Simulation summary

Calculations on ScVN2 (I41/amd) with PBEsol+DMFT at 600 K, paramagnetic yield a DFT+DMFT mass enhancement factor of 2.05, a DMFT-calculated electronic heat capacity coefficient per f.u. of 11.1 mJ/(mol K²), a largest DMFT instantaneous on-site magnetic moment (z component) of 1.89 μ_B, a largest long-lived local moment along one axis in paramagnetic DMFT of 0.84 μ_B and a charge gap of the paramagnetic DMFT solution of 0.0 eV.